Calculated properties

Q: What does HSE06 hybrid DFT give for Cl incorporated on the O sublattice in bixbyite lutetium oxide?
A: The ZPL (h⁺ capture at q = 0) is 4.86 eV, the relaxation energy E_rel (hole capture, initial charge 0) is 1.23 eV, the mean phonon energy Eph for capture of a hole by the 0 charge state is 49 meV, the Huang–Rhys factor (lower bound) for hole capture in the 0 charge state is 25.2, the classical barrier for nonradiative hole capture in charge state 0 is 2.68 eV and the luminescence band maximum for radiative capture of a hole by the defect with charge 0 is 3.63 eV.